the molybdenum nickel boride Mo3NiB3 [Cmcm, No. 63] was studied in r2SCAN+DMFT at 600 K with a fixed double counting, where its magnetic-ion contribution to the states at the poorer edge of the DMFT gap (0 if there is no gap or a wide band sets it) equals 0.00 %.
Within r2SCAN, the tungsten nickel antimonide WNi6Sb [Pmm2, No. 25] is found to have a calculated E_g^SOC of 0.00 eV.
Within r2SCAN, intermetallic Sc12Fe6In [Im-3, No. 204] is found to have an average net Bader charge per Sc atom of 1.20 e, an average net Bader charge per Fe atom of -1.91 e and an average net Bader charge per In atom of -2.70 e.
PH4Br (phosphonium bromide) [P4/nmm, No. 129] was studied in HSE06, where its calculated smallest direct band-gap energy E_g,dir equals 5.42 eV.
Within r2SCAN+rVV10, Tl2HgI2F2 [C2/m, No. 12] is found to have a calculated bandgap in the monolayer limit of 1.90 eV, a calculated monolayer direct band gap of 2.23 eV and a calculated energy gap of an isolated layer including spin–orbit effects of 1.79 eV.
Within r2SCAN, antiperovskite La3AlC is found to have a volume of 28.4 Å3/atom.
Within r2SCAN+rVV10, TlPmGeS4 [P2_1/m, No. 11] is found to have a formation energy per atom of -1.19 eV per atom.
N_{i} diffusion in zircon-type ZrSiO4 (charge state +3) was studied in r2SCAN, where its migration barrier for 3D percolation equals 2.53 eV.
GdTi2O5 [Pbam] was studied in r2SCAN+U, where its F_vib including zero-point energy at 50 K equals 67 meV per atom, its F_vib including zero-point energy at 100 K equals 65 meV per atom, its F_vib including zero-point energy at 200 K equals 57 meV per atom, its F_vib including zero-point energy at 298 K equals 41 meV per atom, its F_vib including zero-point energy at 600 K equals -44 meV per atom and its F_vib including zero-point energy at 1000 K equals -212 meV per atom.
Within r2SCAN, the yttrium nickel sulfide Y6NiS5 [C2/m, No. 12] is found to have a 4d orbital population per Y atom (occupied states) of 2.1, a 3d orbital population per Ni atom (occupied states) of 8.8, an occupied Ni 3d band center relative to the Fermi level of -2.05 eV, a 3p orbital population per S atom (occupied states) of 4.7 and an occupied S 3p band center relative to the Fermi level of -5.05 eV.
Within PBEsol, a neutral Ga vacancy in Ti4GaGe7 [C2] (48-atom cell) is found to have an electronic DOS in a window of about ±0.4 eV centered on the Fermi energy of 0.368 states/eV per atom.
NaCrF4 [P21/c] was studied in r2SCAN+U, where its formation energy per atom equals -3.07 eV per atom.